Formula; Symmetry; System; Theory; Remark; Result
rhombohedral indium tin bromide In2SnBr6; R3, No. 146; -; r2SCAN+rVV10; -; "in-plane (ab) electron effective mass 1.0 mₑ; conduction-band effective mass along c 0.50 mₑ"
rhombohedral calcium lead iodide CaPb2I6; R-3m, No. 166; -; r2SCAN+SOC; -; "spin-splitting energy ΔE (VB) 0.00 meV; valence-band linear Rashba/Dresselhaus spin-splitting coefficient 0.00 eV Å; spin splitting ΔCB 0.00 meV; spin-splitting coefficient α for conduction electrons 0.00 eV Å"
tetragonal CoCuAl intermetallic; I4mm, No. 107; -1.5% uniaxial strain along [100]; DFT-LDA; -; "density of states N(E) averaged over approximately EF ± 0.2 eV 0.508 states/eV per atom; ⟨vF⟩ 3.766 10⁵ m/s"
L21 Cu2MnAl; -; dilute Ir impurity; r²SCAN; "it replaces Cu; with a chemical potential of -0.13 eV for the replaced atom"; impurity solution energy relative to its pure element -1.18 eV